## tetragonal Al2BP2O8(PO4) [No. 82]
DFT (r2SCAN) results
electronic dielectric constant: 2.27
lowest zone-center optical phonon frequency: 41 1/cm
wavenumber of the highest vibrational mode at the Brillouin zone center with TO–LO splitting: 1243 1/cm

## LaBiO2Cl2 [P4/nmm]
DFT (r2SCAN) results
electronic dielectric constant: 4.94

## orthorhombic lutetium oxycarbonate [No. 63]
DFT (r2SCAN) results
electronic dielectric constant: 3.55
lowest zone-center optical phonon frequency: 45 1/cm
wavenumber of the highest vibrational mode at the Brillouin zone center with TO–LO splitting: 1583 1/cm

## monoclinic lutetium niobate [No. 13]
DFT (r2SCAN) results
electronic dielectric constant: 4.70
lowest zone-center optical phonon frequency: 112 1/cm
wavenumber of the highest vibrational mode at the Brillouin zone center with TO–LO splitting: 841 1/cm

## ScInF6 [Fm-3m]
DFT (r2SCAN) results
electronic dielectric constant: 2.06
lowest zone-center optical phonon frequency: -33 1/cm
wavenumber of the highest vibrational mode at the Brillouin zone center with TO–LO splitting: 653 1/cm

## tetragonal lead(II) oxide [No. 129]
hybrid DFT (HSE06) results
electronic dielectric constant: 4.89
lowest zone-center optical phonon frequency: 81 1/cm
wavenumber of the highest vibrational mode at the Brillouin zone center with TO–LO splitting: 500 1/cm

## orthorhombic CsYCdSe3 [No. 63]
DFT (r2SCAN) results
electronic dielectric constant: 5.09

## tetragonal Nb2Pt2GaAl [No. 115]
hybrid DFT (HSE06) results
electronic dielectric constant: 21.10
lowest zone-center optical phonon frequency: 120 1/cm
wavenumber of the highest vibrational mode at the Brillouin zone center with TO–LO splitting: 328 1/cm

## rhombohedral strontium metaborate [No. 148]
DFT (r2SCAN) results
electronic dielectric constant: 2.48

## orthorhombic HoO(IO3) [No. 29]
DFT (r2SCAN) results
electronic dielectric constant: 4.34

## Na3BO3 [Cmc21]
DFT (r2SCAN) results
electronic dielectric constant: 2.35
minimum optical vibrational frequency: 101 1/cm
wavenumber of the highest vibrational mode at the Brillouin zone center with TO–LO splitting: 1345 1/cm
dielectric factor 1/ε∞ − 1/ε0 in the Fröhlich coupling: 0.281

## Li2Si7O15 [Aem2]
DFT (r2SCAN) results
electronic dielectric constant: 2.25

## Mg2SnSe4 [Pnma]
DFT (r2SCAN) results
electronic dielectric constant: 6.14
lowest zone-center optical phonon frequency: 38 1/cm
wavenumber of the highest vibrational mode at the Brillouin zone center with TO–LO splitting: 315 1/cm

## KHgScSe3 [Cmcm]
DFT (r2SCAN) results
electronic dielectric constant: 6.63

## cubic K2Pb2O3 [No. 199]
DFT (r2SCAN) results
electronic dielectric constant: 4.69
minimum optical vibrational frequency: 56 1/cm
wavenumber of the highest vibrational mode at the Brillouin zone center with TO–LO splitting: 618 1/cm
frequency ω for in-phase motion of potassium and its periodic copies: 133 1/cm

## K3V(O2)4 [I-42m]
DFT (r2SCAN) results
electronic dielectric constant: 2.85